Computed values

Crystal, Space group, Functional, Direct optical absorption onset E_onset at 1 μm⁻¹ [eV], Calculated onset energy in excess of the band gap Eg [eV], Direct optical absorption onset E_onset at 10 μm⁻¹ [eV], Direct absorption coefficient at 589 nm [per μm], Maximum theoretical PV efficiency for a 0.5-micrometer-thick absorber (direct absorption only) [%]
orthorhombic Fe₂WO₆, "Pbcn, #60", r2SCAN+U shifted to the HSE06 gap, 3.03, 0.14, 3.53, 0.00, 4.3